We ran r²SCAN with HSE06 band edges on a N_Se center in GeIrSe [P2_1] (Wyckoff position 2a (0.34, 0.26, 0.94)) (remark: further charges may be stable) and found that its unpaired electrons (charge 0) is 1 and its unpaired electrons (charge -1) is 0.00.
When an Al_Mg center in ordered Mg0.5Hg0.5SiP2 [I-4] (growth conditions most conducive to defect formation) is calculated with r²SCAN with HSE06 band edges, the formation energy with Fermi level at valence band top (charge +1) is -0.96 eV and the formation energy with Fermi level at valence band top (charge 0) is 1.21 eV.
When NaLiZrF6 [P312] (at the lattice parameters of NaLiTiF6) is calculated with HSE06+BSE, the binding energy of the lowest direct exciton is 3.281 eV, the energy of the lowest bright exciton is 6.375 eV and the refractive index at 589 nm with excitons is 1.575.
We ran r²SCAN+U on Na2FeSnO4 [P2/m] and found that its Neel temperature is 15 K, its mean field temperature is 35 K, its Curie Weiss temperature is 12 K, its magnon bandwidth is 8.4 meV, its fastest magnon speed is 1.2 km/s and its slowest magnon speed is 0.06 km/s.